Task: estimate the r2SCAN shifted to the HSE06 gap result for K2CuCl2F2 [Cmce].
Answer: static index of refraction (electronic only) 1.60, optical dielectric constant 2.57, index of refraction n for 589 nm light 1.63, Δn(λ → ∞) 0.073, birefringence at 589 nm 0.075 and Abbe value 29

Task: estimate the r2SCAN+rVV10 shifted to the HSE06 gap result for C8F8 [I41/a].
Answer: static index of refraction (electronic only) 1.62, optical dielectric constant 2.63, index of refraction n for 589 nm light 1.65, Δn(λ → ∞) 0.163, birefringence at 589 nm 0.182 and Abbe value 28

Task: estimate the r2SCAN shifted to the HSE06 gap with spin–orbit coupling result for K2BiAuCl6 [P1].
Answer: static index of refraction (electronic only) 1.88, optical dielectric constant 3.54, index of refraction n for 589 nm light 1.95, Δn(λ → ∞) 0.114, birefringence at 589 nm 0.128 and Abbe value 15

Task: estimate the r2SCAN shifted to the HSE06 gap result for CdZnO2 [R3m].
Answer: static index of refraction (electronic only) 2.21, optical dielectric constant 4.87, index of refraction n for 589 nm light 2.23, Δn(λ → ∞) 0.053, birefringence at 589 nm 0.162 and E_onset (direct absorption, α = 1/μm) 1.41 eV